formula, symmetry, system, theory, remark, result, experiment
Sr2NbN3, Cmc21, -, r2SCAN, -, electron effective mass along b 0.97 m0; m_e*[001] 1.0 m0; effective mass of electrons along the crystallographic a axis 1.2 m0, -
monoclinic copper germanium sulfide, No. 9, free carriers (electrons), r²SCAN + SOC, "The undoped crystal's own electrons and holes change the coefficient by 10 μV/K or more up to 10¹⁸ per cm³ at 600 K and up to 10¹⁹ at 900 K, and the second set's often at heavier doping and lower temperature too. Those values hang on the gap, and on giving electrons and holes the same relaxation time. r2SCAN usually makes a gap too narrow. HSE06 gives these bands a gap of 1.20 eV", Seebeck coefficient at 300 K and a carrier concentration of 1e+18 cm⁻³ -247 μV/K; Seebeck coefficient at 300 K and a carrier concentration of 1e+19 cm⁻³ -97 μV/K; Seebeck coefficient at 300 K and a carrier concentration of 1e+20 cm⁻³ -76 μV/K; Seebeck coefficient at 300 K and a carrier concentration of 1e+21 cm⁻³ -42 μV/K, -
Pd₂AgF₆, No. 12, -, r2SCAN, -, J_s 0.077 T, -
BaLiGe₂, No. 62, -, r2SCAN, -, volume 25.7 Å^3/atom, -
NbHBr₆, No. 2, -, HSE06, -, calculated electronic band gap 2.19 eV, -
YbAs, Fm-3m, -, HSEsol, -, ΔH_f -1.12 eV atom⁻¹, formation enthalpy = -61.8 kcal/mol (NaCl structure)
wurtzstannite HgCu₂GeS₄, -, "In-on-Ge substitution (In_Ge), on 1 of 4 sublattice sites", LDA, doubtful: it includes the strain energy of another functional's geometry, substitution energy E_sub -0.07 eV, -
amorphous ZrO2, -, "interstitial C, mean over sites", r2SCAN, the same calculation in HSE06 failed its lab check; a learned potential made the glass, trap level E_t − E_v (-2/-3) 3.80 eV; trap level E_t − E_v (-3/-4) 2.62 eV; trap level E_t − E_v (+4/+2) 2.07 eV; trap level E_t − E_v (+2/0) 2.83 eV; trap level E_t − E_v (+1/-1) 2.82 eV; trap level E_t − E_v (0/-2) 2.85 eV, -
BiSnAs₂, No. 160, -, r²SCAN+rVV10, doubtful: the cell is unstable against strain in DFT, elastic modulus C11 80.17 GPa; elastic modulus C12 40.77 GPa; elastic modulus C13 15.55 GPa; elastic modulus C33 44.13 GPa; elastic modulus C44 -20.03 GPa, -
Fm-3m Co2FeAl(110) on P-42m AgIn5Se8(001), -, -, r²SCAN+rVV10, this method failed a lab check: work of separation, W_sep 1.56 J/m2, -
MnCaF₆, No. 225, "(001) face, d_slab = 8.1 Å", PBEsol+U, -, largest local magnetic moment (spin contribution) 2.854 μB, -
NiCo₃Zr₂, No. 166, -, HSE06, -, ΔH_f 0.10 eV atom⁻¹, -
BaBe2Si2O7, Pmn21, "Ni on Be's site, in the growth that favours it most", r²SCAN with HSE06 band edges, -, formation energy at the VBM for charge state 0 1.09 eV; formation energy at the VBM for charge state -1 6.11 eV; formation energy at the VBM for charge state -2 12.04 eV; formation energy at the VBM for charge state -3 19.71 eV, -
Na₂CrCO₇S, No. 11, -, r²SCAN+U, -, magnitude of C_Q(S) 3.63 MHz; highest NQR transition frequency for S 2.03 MHz, -
Ca2ZrRh3, Cmmm, -, r2SCAN, -, reflectance (λ = 450 nm) 37 %; reflectance (λ = 550 nm) 49 %; reflectance (λ = 633 nm) 55 %; reflectance (λ = 650 nm) 56 %, -
AgScBa₂O₄, No. 123, -, r²SCAN+D3(BJ)-ATM, -, hole effective mass m_h* harmonically averaged over directions 0.909 m0, -
Ca₂AsI, No. 166, 300 K, r²SCAN+rVV10, -, median heat-carrier MFP 11 nm; median speed of heat-carrying phonons 1.9 km s⁻¹; median τ_ph (heat carriers) 6.5 ps, -
LiBaPO₄ (lithium barium phosphate), No. 159, -, r2SCAN, -, ΔE_hull 7 meV per atom; cohesive energy (E_coh) 5.55 eV atom⁻¹; mass per unit volume 4.03 g/cc, -
H₂I₃, No. 43, -, r²SCAN+rVV10, -, V_zz(H) 3.23 ×10²¹ V/m²; η_Q(H) 0.00; magnitude of C_Q(H) 0.223 MHz; highest NQR transition frequency for H 0.167 MHz, -
TaRuSrO₆, No. 149, -, r2SCAN, -, asymptotic Curie temperature -71 K, -
CrNdS₃, No. 62, -, r2SCAN, -, centroid of the Nd-projected phonon DOS 110 cm-1; centroid of the Cr-projected phonon DOS 224 cm-1; centroid of the S-projected phonon DOS 253 cm-1, -
ScNi₂Ac₃O₉, No. 164, -, r²SCAN+U, -, Ni 3d orbital occupancy per atom 8.0; barycentre of the filled part of the Ni 3d band referenced to the Fermi energy -3.54 eV; Sc 3d orbital occupancy per atom 1.2; barycentre of the filled part of the Sc 3d band referenced to the Fermi energy -3.31 eV; Ac 6d orbital occupancy per atom 1.0; barycentre of the filled part of the Ac 6d band referenced to the Fermi energy -3.09 eV, -
CuPdNi₂Sc₄, No. 166, -, r2SCAN, -, g(E_F) 0.60 per eV per atom, -
Mo₂CuYO₈, No. 1, -, r2SCAN, -, O 2p orbital occupancy per atom 4.8; occupied O 2p band center relative to the valence band maximum -4.56 eV, -
V₄SiC₃, No. 194, -, r2SCAN, -, C11 439 GPa; C12 162 GPa; C13 166 GPa; C33 414 GPa; C44 188 GPa, -
NbMoSi, Pnma, -, r2SCAN, -, bare conduction-electron plasma energy E_p 3.83 eV; minimum Drude plasma frequency over polarization directions 3.32 eV; first (lowest) plasmon energy 21.39 eV; solar-weighted absorptance of an optically thick sample 41 %; T_lum (film thickness 10 nm) 19 %; spectral width of the hyperbolic regime 0.00 eV, -
Kr (krypton), No. 229, under 3 GPa, HSE06+BSE, -, E_b (lowest direct exciton) 1.081 eV; energy of the first bright exciton 7.835 eV; real part of the complex refractive index at 589 nm with excitonic effects 1.655, "Kr (solid, Fm-3m) at ambient pressure: exciton binding energy = 1.5 eV (Frenkel exciton, gap minus lowest exciton energy), refractive index = 1.367 (at 589 nm, 67 K)"
IrOs₄WSc₂B₂, No. 127, -, PBEsol, -, ΔH_f -0.49 eV atom⁻¹, -
CuTiSiP, No. 129, -, r2SCAN, -, "real relative permittivity (n² − k²) at 633 nm 5.2; optical dielectric constant (imaginary part, 633 nm) 21", -
MoC₄O₄F₆, No. 2, -, r²SCAN+U+rVV10, -, average QTAIM charge of Mo 1.51 e; average QTAIM charge of C 1.86 e; average QTAIM charge of O -1.24 e; average QTAIM charge of F -0.67 e, -
ZnAgMg₆Sr₂, No. 166, -, r2SCAN, -, bulk modulus 34 GPa, -
MoV₃Nb₂, No. 166, -, r2SCAN, -, ω_p 3.24 eV; √⟨v_F²⟩ 3.77 ×10⁵ m/s; interconnect figure of merit ρλ 20.3 ×10⁻¹⁶ Ω m²; lowest free-carrier plasma energy 2.94 eV; Drude plasma energy (maximum over directions) 3.78 eV; product of resistivity and electron mean free path along the most favourable axis 16.8 ×10⁻¹⁶ Ω m², -